At the r2SCAN level, Sc₂VRu₃ (space group No. 65) shows a reflectance (λ = 450 nm) of 59 %, a reflectance (λ = 550 nm) of 61 %, a reflectance (λ = 633 nm) of 62 % and a reflectance (λ = 650 nm) of 62 %.
At the r2SCAN level, Ta2Mn3Si (space group P63/mmc) shows a reflectance (λ = 450 nm) of 54 %, a reflectance (λ = 550 nm) of 57 %, a reflectance (λ = 633 nm) of 59 % and a reflectance (λ = 650 nm) of 59 %.
According to r2SCAN, Ca₂Zn₂Al (space group No. 12) has a reflectance (λ = 450 nm) of 59 %, a reflectance (λ = 550 nm) of 63 %, a reflectance (λ = 633 nm) of 66 % and a reflectance (λ = 650 nm) of 67 %.
According to r2SCAN, MgVNi6 (space group P4/mmm) has a reflectance (λ = 450 nm) of 68 %, a reflectance (λ = 550 nm) of 70 %, a reflectance (λ = 633 nm) of 71 % and a reflectance (λ = 650 nm) of 72 %.
According to r2SCAN, Li₂Mg₂NiIrSn₂ (space group No. 115) has a reflectance (λ = 450 nm) of 32 %, a reflectance (λ = 550 nm) of 39 %, a reflectance (λ = 633 nm) of 45 % and a reflectance (λ = 650 nm) of 45 %.
According to r2SCAN+rVV10, H₂I₃ (space group No. 43) has a reflectance (λ = 450 nm) of 35 %, a reflectance (λ = 550 nm) of 33 %, a reflectance (λ = 633 nm) of 34 % and a reflectance (λ = 650 nm) of 35 %.
At the r2SCAN level, Y₄RhSe₂S (space group No. 10) shows a reflectance (λ = 450 nm) of 35 %, a reflectance (λ = 550 nm) of 33 %, a reflectance (λ = 633 nm) of 24 % and a reflectance (λ = 650 nm) of 23 %.
At the r2SCAN level, Sc₃CuSi₂ (space group No. 62) shows a reflectance (λ = 450 nm) of 45 %, a reflectance (λ = 550 nm) of 51 %, a reflectance (λ = 633 nm) of 53 % and a reflectance (λ = 650 nm) of 54 %.
According to r2SCAN, AcNiSi3 (space group I4mm) has a reflectance (λ = 450 nm) of 56 %, a reflectance (λ = 550 nm) of 55 %, a reflectance (λ = 633 nm) of 56 % and a reflectance (λ = 650 nm) of 55 %.
According to r2SCAN, CaAu2GaAl (space group P4/nmm) has a reflectance (λ = 450 nm) of 69 %, a reflectance (λ = 550 nm) of 74 %, a reflectance (λ = 633 nm) of 77 % and a reflectance (λ = 650 nm) of 76 %.